r2SCAN+U predicts that NaFeIr2O8 (C2/c) has a conventional cell volume of 536.6 Å³ and a number of formula units Z of 4.
PBEsol predicts that TaRhCoMn (I-4m2) has a unit cell volume of 104.2 Å³ and a number of formula units Z of 2.
r2SCAN gives InCuSSe (C2/m) a cell volume V of 348.4 Å³, a number of formula units Z of 4 and a volume per atom of 21.78 Å³.
HSE06 gives La3Cd2 (I4/mmm) a volume of the unit cell of 323.2 Å³ and a number of formula units Z of 2.
AM05 predicts that YAlC (Cmcm) has a cell volume (12 atoms) of 191.1 Å³.
HSE06 predicts that MgBeGe2As4 (I-4) has a unit-cell volume of 354.6 Å³ and a number of formula units Z of 2.
r2SCAN gives Sc8CN3 (R-3m) a unit cell volume (hexagonal axes) of 588.2 Å³, a number of formula units Z of 3 and a volume per atom of 16.34 Å³.
PBEsol gives Ba3Sr3SnGeO2 (R-3m) a volume of the conventional unit cell (hexagonal axes) of 853.1 Å³ and a number of formula units Z of 3.
HSE06 predicts that ordered Si0.5Ge0.5O2 (Cc) has a unit-cell volume (24 atoms) of 382.7 Å³ and a volume per atom of 15.94 Å³.
HSE06 predicts that HfSnO4 (P-4m2) has a unit cell volume of 67.56 Å³ and a number of formula units Z of 1.
rev-vdW-DF2 predicts that Mo3IrPt2 (P4/mmm) has a unit cell volume (6 atoms) of 90.39 Å³.
PBEsol gives Sc2GaAlO6 (R3) a cell volume (hexagonal axes) of 309.8 Å³, a number of formula units Z of 3 and a volume per atom of 10.33 Å³.
r2SCAN gives NiAuAl2 (R3m) a unit cell volume (hexagonal axes) of 177.1 Å³ and a number of atoms in the cell of 12.
r2SCAN+rVV10 gives Ti3Rh3Si2P (P-6) a unit cell volume (9 atoms) of 126.0 Å³ and a volume per atom of 14.00 Å³.
r2SCAN+rVV10 predicts that Tl4SrS3 (I4/mcm) has a unit cell volume of 847.7 Å³ and a number of atoms in the cell of 32.
r2SCAN gives B2 LuZn a conventional cell volume (2 atoms) of 41.42 Å³.
MACE-MPA-0 (machine-learned potential) predicts that Ag2AuIn (P4/mmm) has a volume of the conventional unit cell of 75.84 Å³, a number of atoms in the cell of 4 and a volume per atom of 18.96 Å³.
r2SCAN gives BiNpN (P4/nmm) a conventional cell volume (6 atoms) of 131.7 Å³.
HISS predicts that Y2Mn2Ga2B (C2/m) (remark: doubtful: it relaxed to a cell whose proportions differ from the given one's by over 8%) has a unit-cell volume of 235.5 Å³, a number of formula units Z of 2 and a volume per atom of 16.82 Å³.
SevenNet-0 (machine-learned potential) gives Ba2CaPbNb4O12 (I4/mmm) a unit-cell volume of 557.8 Å³ and a number of atoms in the cell of 40.
BLYP predicts that body-centered cubic Rb has a volume of the unit cell of 190.1 Å³ and a number of atoms in the cell of 2.
PBEsol gives CsHgScCl6 (P312) a cell volume V of 297.8 Å³, a number of formula units Z of 1 and a volume per atom of 33.09 Å³.
PET-MAD-S 1.6 (machine-learned potential) gives NbTa2SiC4 (P3m1) a unit-cell volume (Z = 1) of 105.4 Å³.
r2SCAN+U predicts that SnV3O8 (Cm) has a unit cell volume of 292.3 Å³, a number of formula units Z of 2 and a volume per atom of 12.18 Å³.
PBEsol+U gives BaCo2Ge2 (I4/mmm) a volume of the conventional unit cell of 188.6 Å³ and a number of atoms in the cell of 10.
r2SCAN+rVV10 predicts that Au2BrCl (I41md) has a unit cell volume of 413.1 Å³ and a number of formula units Z of 4.
PBEsol predicts that In2Ga2AlP5 (Cm) has a unit cell volume of 442.4 Å³ and a number of atoms in the cell of 20.
WC gives SnGa (P63mc) a unit cell volume (Z = 2) of 110.8 Å³.
r2SCAN predicts that NaScAg2Cl6 (R3) has a volume of the unit cell (hexagonal axes) of 717.9 Å³, a number of atoms in the cell of 30 and a volume per atom of 23.93 Å³.
r2SCAN predicts that PaRh2Pt (P4/mmm) has a cell volume V of 67.08 Å³ and a number of atoms in the cell of 4.
r2SCAN predicts that WMoP2As2 (Cm) has a cell volume V (12 atoms) of 190.3 Å³ and a volume per atom of 15.86 Å³.
BEEF-vdW predicts that tetragonal YNbO4 (I41/a) has a cell volume (24 atoms) of 307.2 Å³ and a volume per atom of 12.80 Å³.